| Crystal | Symmetry | Theory | Result |
|---|---|---|---|
| InBSb2 | P3m1 | PET-OMat-S (machine-learned potential) | cell volume V (Z = 1) 103.1 Å³ |
| PbBe2ZnSe4 | Pm | PET-MAD-S 1.6 (machine-learned potential) | cell volume V 181.1 Å³; number of formula units Z 1 |
| NaRh6As4 | P-6m2 | r²SCAN | cell volume V 168.1 Å³; number of atoms in the cell 11 |
| YRh3P | I4mm | HSEsol+SOC | cell volume V 158.1 Å³; number of formula units Z 2 |
| LiBC (lithium borocarbide) | P6_3/mmc | PBE+D3 | cell volume V 45.56 Å³; number of formula units Z 2 |
| Ba4GeP | P4/mmm | HSE | cell volume V 242.5 Å³; number of formula units Z 1 |
| MgZnIn4O8 | F-43m | SevenNet-0+D3(BJ) (machine-learned potential) | cell volume V 728.5 Å³; number of atoms in the cell 56 |
| Hf4AlC2O | P-6m2 | r²SCAN | cell volume V 114.8 Å³; number of formula units Z 1; volume per atom 14.35 Å³ |
| C7H9N3O4 | P-1 | r²SCAN+rVV10 | cell volume V (Z = 2) 403.0 Å³ |
| NaTlIn2I4 | P2/m | r²SCAN+rVV10 | cell volume V 315.4 Å³; number of formula units Z 1 |
| Ba6RhPt2 | Pnnm | r²SCAN | cell volume V (18 atoms) 778.7 Å³ |
| BaSnZnSb2 | Cmc21 | BEEF-vdW | cell volume V (Z = 4) 657.2 Å³ |
| SnO (tin(II) oxide) | Iba2 | optB86b-vdW | cell volume V 317.3 Å³; number of formula units Z 8; volume per atom 19.83 Å³ |
| Zn2HgBiI3 | Pm | HSE | cell volume V 284.2 Å³; number of atoms in the cell 7 |
| Hf3Ta2Se10 | C2/m | rVV10 | cell volume V (Z = 2) 733.5 Å³ |
| NaLiMgO2 | P3m1 | r²SCAN | cell volume V 54.25 Å³; number of formula units Z 1; volume per atom 10.85 Å³ |
| Hf2In5 | P4/mbm | r²SCAN | cell volume V 325.4 Å³; number of formula units Z 2; volume per atom 23.24 Å³ |
| KInO2 | P6_3/mmc | optPBE-vdW | cell volume V (Z = 2) 120.6 Å³ |
| TiCuGa | P-62m | r²SCAN | cell volume V (Z = 3) 129.7 Å³; volume per atom 14.41 Å³ |
| Li2In | I4/mmm | OFR2 | cell volume V (Z = 2) 108.0 Å³ |
| AlVO4 (aluminum orthovanadate) | Fd-3m | GGA-PBEsol | cell volume V 525.1 Å³; number of atoms in the cell 48 |
| ScCo2Sn | Fm-3m | LDA | cell volume V 221.9 Å³; number of atoms in the cell 16 |
| BiBr (bismuth(I) bromide) | C2/m | r²SCAN+rVV10 | cell volume V 556.2 Å³; number of atoms in the cell 16 |
| Cs2SrTa2O7 | Cmmm | r²SCAN+rVV10 | cell volume V 400.8 Å³; number of atoms in the cell 24 |
| SnSiO4 | Cmmm | r²SCAN | cell volume V 118.6 Å³; number of formula units Z 2 |
| CuSe (cupric selenide) | Fm-3m | MACE-MPA-0 (machine-learned potential) | cell volume V (Z = 4) 136.9 Å³ |
| La2PdPtP2 | P-6m2 | r²SCAN | cell volume V 127.1 Å³; number of atoms in the cell 6 |
| Tl3Cu2MgF9 | P4/mmm | r²SCAN | cell volume V (Z = 1) 204.8 Å³; volume per atom 13.65 Å³ |
| Ba2Rh5Sb4 | Fmmm | r²SCAN | cell volume V 1022 Å³; number of formula units Z 4 |
| K3B6O10Cl (KBOC) | R3m | GGA-PBE | cell volume V (hexagonal axes, Z = 3) 811.2 Å³; volume per atom 13.52 Å³ |
| CaLaRuSn | Pnma | r²SCAN | cell volume V 423.5 Å³; number of formula units Z 4 |
| BiAuS2 | R-3m | r²SCAN | cell volume V (hexagonal axes) 261.0 Å³; number of formula units Z 3 |